First-principles data

crystal	symmetry	system	method	frequency at which the normalised accumulated lattice thermal conductivity for 100 nm crystallites reaches 50% [cm^-1]	frequency at which the normalised accumulated lattice thermal conductivity for 100 nm crystallites reaches 90% [cm^-1]
CuZn2MnS4	I-42m	at 300 K	r2SCAN	61	125